Compound	Space group	Case	Method	Remark	Result	experimental value
Au3InBi	P21/m	-	DFT-r2SCAN	-	EFG tensor eigenvalue V<sub>zz</sub> for In -3.12 ×10²¹ V/m²; asymmetry parameter of the electric field gradient at In 0.14; absolute value of eQV_zz/h at the indium nucleus 58.2 MHz; highest pure quadrupole resonance frequency of indium 9.68 MHz; EFG tensor eigenvalue V<sub>zz</sub> for Bi 28.1 ×10²¹ V/m²; asymmetry parameter of the electric field gradient at Bi 0.36	-
C<sub>4</sub>H<sub>17</sub>B<sub>11</sub>	P2<sub>1</sub>/m	-	r2SCAN+rVV10 shifted to the HSE06 gap	-	principal refractive index at 589 nm (5° from a) 1.80; n<sub>b</sub>(589 nm) 1.84; refractive index n for 589 nm light polarised almost normal to the a–b plane 1.88	-
LaSbO	C2/m	-	DFT-r2SCAN	elastically unstable	density ρ 6.43 g/cm^3	-
Zn<sub>2</sub>Si<sub>2</sub>As<sub>3</sub>P	C2	C incorporated on the P sublattice (CP), growth conditions giving the lowest defect formation energy	r2SCAN with HSE06 band edges	-	formation energy in the 0 charge state with the Fermi level at the valence band maximum 2.30 eV; formation energy in the -1 charge state with the Fermi level at the valence band maximum 2.33 eV	-
W (110)/ZnO (10−10)	-	-	r2SCAN+rVV10 with HSE06 band edges	-	n-type SBH -0.17 eV	W on ZnO: Schottky barrier for electrons = 0.49 eV ((0001) face, UV ozone cleaned, air exposed; ideality factor 3.2, I-V)
Ca<sub>2</sub>HfPt<sub>7</sub>P<sub>3</sub>	I-4m2	-	DFT-r2SCAN	-	Hf 5d orbital occupancy per atom 2.9; normalized first moment of the occupied Hf 5d projected density of states about E<sub>F</sub> -4.34 eV; Pt 5d orbital occupancy per atom 8.9; normalized first moment of the occupied Pt 5d projected density of states about E<sub>F</sub> -4.16 eV; P 3p orbital occupancy per atom 3.9; normalized first moment of the occupied P 3p projected density of states about E<sub>F</sub> -4.94 eV	-
Na<sub>4</sub>Li<sub>8</sub>Sn<sub>3</sub>Sb	Pm-3m	-	DFT-r2SCAN	-	bulk elastic modulus 28 GPa	-
LaPtSi2	Cmcm	-	PBEsol with spin–orbit coupling	-	plasma energy ħω_p along a 4.8 eV; plasma energy ħω_p in the b direction 2.9 eV; Drude plasma energy ħω_p in the c direction 4.6 eV	-
BaCu<sub>2</sub>O<sub>2</sub>	I4<sub>1</sub>/amd	La incorporated on the Ba sublattice (LaBa)	DD-RSH-CAM	further charges may be stable	(0/+) charge transition level above the VBM 3.49 eV; (0/+) charge transition level below the CBM 0.02 eV	-
Zn2SnSiN4	Pmn21	Ni on Sn's site, in equilibrium with the phases into which the crystal would decompose	r2SCAN with HSE06 band edges	further charges may be stable	formation energy in the +2 charge state with the Fermi level at the valence band maximum 3.48 eV; formation energy in the +1 charge state with the Fermi level at the valence band maximum 3.40 eV; formation energy in the 0 charge state with the Fermi level at the valence band maximum 3.88 eV; formation energy in the -1 charge state with the Fermi level at the valence band maximum 5.02 eV; formation energy in the -2 charge state with the Fermi level at the valence band maximum 7.37 eV	-
Y<sub>2</sub>ThSi<sub>4</sub>	Immm	-	DFT-r2SCAN	-	interband imaginary permittivity ε″ at 0.5 eV 37; interband imaginary permittivity ε″ at 0.75 eV 39; interband imaginary permittivity ε″ at 1 eV 34; interband imaginary permittivity ε″ at 1.25 eV 35; interband imaginary permittivity ε″ at 1.5 eV 30; interband imaginary permittivity ε″ at 2 eV 17	-
YTa<sub>0.35</sub>Nb<sub>0.65</sub>O<sub>4</sub>	C2/c	random mixed crystal	DFT-HSE06	-	calculated band gap 5.3 eV	-